Calculated properties

We ran GGA-PBEsol on SrIr3B2 (P6/mmm, No. 191) and found that its volume is 13.5 Å³ per atom.
When SeO3 (Cmcm) is calculated with HSE06+BSE, the binding energy of the lowest direct exciton is 3.485 eV.
When CdIn7 (Fm-3m, No. 225) is calculated with r²SCAN, the volume is 25.8 Å³ per atom.
We ran HSE on Zn_Te in Zn2MoO4(TeO3) (P21, No. 4) and found that its transition level above valence band (+3/+1) is 1.27 eV and its transition level below conduction band (+3/+1) is 3.53 eV.
When BaAg2ZrS4 (I222, No. 23) is calculated with HSE06 + spin-orbit coupling, the undoped Seebeck coefficient with scattering by density of states (900 K) is 825 μV/K.
When Nb3Hf on amorphous ZrO2 is calculated with r²SCAN with HSE06 band edges (remark: a learned potential made the glass; doubtful), the hole barrier is 4.03 eV.
When Hf4MoPd3 (P4/mmm, No. 123) is calculated with r²SCAN, the width of hyperbolic range is 0.00 eV and the mean interband ε2 from 800 to 2500 nm is 34.
When Ag2TlPO4 (I-42m) (on the lattice of Na2TlPO4) is calculated with HSEsol (remark: without LO-TO splitting), the highest zone-center phonon frequency is 1010 cm⁻¹.